DFT results

r2SCAN predicts that LiDyIn2Cl6 in R3, no. 146 has a density of 3.73 g/cm³. r2SCAN predicts that BaTeO3 in R3m has a density of 5.90 g/cm³, an energy above competing phases of 111 meV/atom and a cohesive energy of 4.55 eV/atom. r2SCAN predicts that BaIr2 in Fd-3m, no. 227 has a density of 14.19 g/cm³, a cohesive energy of 5.55 eV/atom and a states at Fermi level of 0.69 per eV per atom. r2SCAN+rVV10 gives Tl2Te2Br in Amm2, no. 38 a density of 6.93 g/cm³, an energy above competing phases of 59 meV/atom, a cohesive energy of 2.67 eV/atom and a states at Fermi level of 0.19 per eV per atom. r2SCAN predicts that half-Heusler TiRhSb in F-43m, no. 216 has a density of 7.96 g/cm³, an energy above competing phases of -278 meV/atom and a cohesive energy of 5.16 eV/atom. HSE06+D3 gives MnI2 in P-3m1 a density of 5.37 g/cm³. In the lab, it shows a density of 5.01 g/cm³ (CdI2 type, from X-ray lattice parameters, X-ray diffraction). r2SCAN gives Ra2GaNbO6 in Fm-3m, no. 225 a density of 8.63 g/cm³, an energy above competing phases of 39 meV/atom and a cohesive energy of 5.74 eV/atom. r2SCAN gives LiCu2Al in Fm-3m, no. 225 a density of 5.39 g/cm³, an energy above competing phases of -13 meV/atom, a cohesive energy of 3.45 eV/atom and a states at Fermi level of 0.27 per eV per atom. r2SCAN gives VCrBeB2 in P42/mnm, no. 136 (no spin) a density of 5.21 g/cm³, a cohesive energy of 5.30 eV/atom and a states at Fermi level of 0.966 per eV per atom. r2SCAN predicts that Mn2Fe2GeP in P-6 has a density of 7.42 g/cm³, a cohesive energy of 4.21 eV/atom and a states at Fermi level of 0.31 per eV per atom. r2SCAN predicts that K2Fe4O7 in P-31m, no. 162 has a density of 4.32 g/cm³, an energy above competing phases of 4 meV/atom and a cohesive energy of 4.85 eV/atom. r2SCAN+U gives Be2AuCrO4 in R-3m, no. 166 a density of 7.36 g/cm³ and an energy above competing phases of 62 meV/atom. r2SCAN+rVV10 gives Lu2In3Sn3 in R-3m, no. 166 a density of 9.04 g/cm³, an energy above competing phases of 43 meV/atom, a cohesive energy of 3.83 eV/atom and a states at Fermi level of 0.51 per eV per atom. r2SCAN+rVV10 gives H2Br3 in P-1, no. 2 a density of 3.34 g/cm³, an energy above competing phases of 17 meV/atom and a cohesive energy of 2.02 eV/atom. r2SCAN gives RbBaH3 in P4/nmm a density of 3.44 g/cm³, an energy above competing phases of 27 meV/atom and a cohesive energy of 2.42 eV/atom. r2SCAN predicts that bismuth metasilicate (Bi2SiO5) in Aem2, no. 39 has a density of 7.88 g/cm³, an energy above competing phases of 29 meV/atom and a cohesive energy of 4.90 eV/atom. r2SCAN predicts that Ca3AsN in Pnma has a density of 3.26 g/cm³, an energy above competing phases of -145 meV/atom and a cohesive energy of 4.08 eV/atom. r2SCAN predicts that trilithium bismuthide (Li3Bi) in P63/m, no. 176 has a density of 3.51 g/cm³, an energy above competing phases of 104 meV/atom and a cohesive energy of 2.28 eV/atom. Experiment gives Li3Bi (Fm-3m) a density of 5.06 g/cm³. r2SCAN predicts that NdPt2Zn4 in P42/mnm has a density of 10.95 g/cm³, an energy above competing phases of -25 meV/atom and a states at Fermi level of 0.38 per eV per atom. r2SCAN gives BaCu2 in Cmcm, no. 63 a density of 4.75 g/cm³, a cohesive energy of 3.21 eV/atom and a states at Fermi level of 0.534 per eV per atom. PBEsol gives ScGaN2 in P3m1, no. 156 a density of 4.633 g/cm³, a mean distance to the nearest neighbour of 1.984 Å, a lattice constant a of 3.359 Å, a lattice constant c of 5.235 Å and a mean distance from the Sc site to its 4 nearest neighbours of 2.060 Å. r2SCAN predicts that LaNi2AsN in Cmcm has a density of 7.87 g/cm³, an energy above competing phases of -15 meV/atom, a cohesive energy of 5.01 eV/atom and a states at Fermi level of 0.70 per eV per atom. r2SCAN+rVV10 gives SrAl2S4 in Cccm a density of 2.75 g/cm³, an energy above competing phases of 10 meV/atom and a cohesive energy of 4.80 eV/atom. PBEsol gives Th4Pt2Cd3 in Cmmm, no. 65 a density of 11.87 g/cm³ and a states at Fermi level of 1.04 per eV per atom.